Calculated properties

Ba2Cu2ZrS5 (C2/m), holes by HSE06 + SOC -> (PF/τ)_max (300 K, abs(S) ≥ 100 μV/K) 8.3 ×10¹⁰ W/(m K² s)
zinc tin antimonide (I-42d), under biaxial strain of +1.5% in the (110) plane by GAM -> lowest zone-center optical phonon frequency (negative if imaginary) 49.65 cm^-1
NbFeSn (F-43m) by DFT-r2SCAN -> mean net atomic charge of Nb from Bader analysis 0.97 e, mean net atomic charge of Fe from Bader analysis -0.68 e, mean net atomic charge of Sn from Bader analysis -0.29 e
Ag2CdSiS3Se (Cm) by MACE-MPA-0 (machine-learned potential) -> formation energy -0.43 eV atom⁻¹
Ca₂SbI (R-3m) by r2SCAN+rVV10 -> V/N 34.1 Å³/atom
CsNaSnF₆ (Pbcn) by DFT-r2SCAN -> electric field gradient V_zz at Na 0.25 ×10²¹ V/m², η of the EFG at Na 0.49, Na quadrupolar coupling magnitude 0.626 MHz, highest nuclear quadrupole resonance frequency of sodium 0.325 MHz, electric field gradient V_zz at Sn 2.47 ×10²¹ V/m², η of the EFG at Sn 0.57
V₃Sn/ZnO(10-10) metal-semiconductor junction by DFT-r2SCAN -> specific interfacial energy -0.18 J m⁻²
U₂Ru₂Sn (P4/mbm) by DFT-r2SCAN -> closest U–Ru contact distance 2.72 Å, closest Ru–Sn contact distance 2.90 Å